Calculated properties

| compound | space group | theory | result |
|---|---|---|---|
| YPd2Sb | Fm-3m | r2SCAN | density ρ 9.05 g/cm³; energy relative to the most stable decomposition products 118 meV atom⁻¹; cohesive energy per atom 4.61 eV atom⁻¹; total DOS at the Fermi energy 0.29 per eV per atom |
| RaBaHf2O6 | P4/mmm, No. 123 | r2SCAN | density ρ 9.16 g/cm³; energy relative to the most stable decomposition products 0 meV atom⁻¹; cohesive energy per atom 6.94 eV atom⁻¹ |
| Fe4MoO8 | P63mc, No. 186 | r2SCAN+U | density ρ 5.14 g/cm³; energy relative to the most stable decomposition products 60 meV atom⁻¹ |
| Ba2CrRuO6 | P63mc, No. 186 | r2SCAN | density ρ 6.60 g/cm³; cohesive energy per atom 5.44 eV atom⁻¹ |
| LiMnVO4 | I-4, No. 82 | r2SCAN+U | density ρ 3.09 g/cm³; energy relative to the most stable decomposition products 65 meV atom⁻¹ |
| ThCo3B | R-3m, No. 166 | r2SCAN | density ρ 10.64 g/cm³; energy relative to the most stable decomposition products 80 meV atom⁻¹; cohesive energy per atom 5.46 eV atom⁻¹; total DOS at the Fermi energy 0.12 per eV per atom |
| YInF6 | Pmn21, No. 31 | r2SCAN+rVV10 | density ρ 5.71 g/cm³; energy relative to the most stable decomposition products 3 meV atom⁻¹; cohesive energy per atom 5.23 eV atom⁻¹ |
| Ba2SmTaO6 | Pn-3, No. 201 | r2SCAN | density ρ 7.45 g/cm³; energy relative to the most stable decomposition products 6 meV atom⁻¹ |